{"compound": "YGa2Ge", "space_group": "P4/mmm", "method": "r2SCAN", "field gradient Vzz (Ge) [×10²¹ V/m²]": 14.6, "field gradient's asymmetry (Ge)": 0.00, "quadrupole coupling size (Ge) [MHz]": 69.0, "highest NQR line (Ge) [MHz]": 11.5}
{"compound": "Fe3Ge", "space_group": "Fm-3m", "system": "(110) surface, ending in Fe3Ge over Fe3Ge", "method": "r2SCAN", "tensile surface stress averaged over directions [N/m]": 2.0}
{"compound": "Cu2Sc5", "space_group": "C2/c", "system": "neutral helium interstitial (He_i), 28-atom cell", "method": "PBEsol", "density of states within about 0.4 eV of the Fermi level [states/eV per atom]": 0.987}
{"compound": "Li2PdO2", "space_group": "Immm", "method": "r2SCAN", "field gradient Vzz (Li) [×10²¹ V/m²]": -0.28, "field gradient's asymmetry (Li)": 0.04, "quadrupole coupling size (Li) [MHz]": 0.275, "highest NQR line (Li) [MHz]": 0.137, "field gradient Vzz (O) [×10²¹ V/m²]": -9.31, "field gradient's asymmetry (O)": 0.25}
{"compound": "(01-11)-oriented Ru2PtBa6O12Cl2 surface", "space_group": "P-3m1", "system": "terminated by O over Ba and BaO2Cl", "method": "r2SCAN", "surface energy [J/m2]": 0.56}
{"compound": "ordered Hf0.5Zr0.5O2", "space_group": "Pc", "system": "tantalum incorporated on the hafnium sublattice complexed with fluorine incorporated on the oxygen sublattice (TaHf–FO), an ordered alloy", "method": "HSE06", "binding energy (positive if they attract) (Fermi level at mid-gap) [eV]": -0.25}
{"compound": "Zn2Te3O8", "space_group": "C2/c", "system": "self-trapped hole", "method": "r2SCAN", "trapping energy [eV]": 0.67, "level above valence band [eV]": 1.82, "distortion energy [eV]": 1.15, "hopping barrier [eV]": 0.67}
{"compound": "TaSrGe3", "space_group": "P6_3/mmc", "method": "r2SCAN", "mean Bader basin volume (Sr) [Å³]": 17.9, "mean Bader basin volume (Ta) [Å³]": 16.8, "mean Bader basin volume (Ge) [Å³]": 23.6}
{"compound": "ZnInF3", "space_group": "Cmcm", "system": "holes", "method": "HSE06 + spin-orbit coupling", "highest power factor over relaxation time (300 K) [×10¹⁰ W/(m K² s)]": 93, "highest power factor over relaxation time (600 K) [×10¹⁰ W/(m K² s)]": 140, "highest power factor over relaxation time (900 K) [×10¹⁰ W/(m K² s)]": 170}
{"compound": "Ir3Ti2Y", "space_group": "P4/mmm", "method": "r2SCAN", "bulk modulus [GPa]": 191}
{"compound": "stannite CdCu2GeS4", "method": "LDA", "lowest optical phonon at the zone centre (negative if imaginary) [cm⁻¹]": 61.71}
{"compound": "Sc4ON", "space_group": "Imma", "method": "r2SCAN", "states at the Fermi level [per eV per atom]": 0.68}